Formula, Space group, System, Functional, Result
La2Co3IrSi4, P-4m2, -, r²SCAN, computed SOC-corrected band gap 0.00 eV
HfₓTi₁₋ₓO₂ (x = 0.875), P2₁/c, randomly substituted solid solution, HSE, computed SOC-corrected band gap 4.40 eV
Pd₁₂GeBi₃, P4/mmm, -, r²SCAN, computed SOC-corrected band gap 0.00 eV
Sn₃P₄, R3̄m, -, r2SCAN+rVV10, computed SOC-corrected band gap 0.00 eV
La₄AuZn, Pnma, -, r²SCAN, computed SOC-corrected band gap 0.00 eV
Cu₂Cd₀.₅Zn₀.₅GeS₄, Pmn2₁, randomly substituted solid solution, HSE, computed SOC-corrected band gap 1.73 eV; computed bandgap bowing coefficient b -0.04 eV
Fe₂Co₂NiIrGa₂, P4̄m2, -, r²SCAN, computed SOC-corrected band gap 0.00 eV
Ba₇Ta₂Nb₄O₂₁, R3̄m, -, r²SCAN, computed SOC-corrected band gap 0.00 eV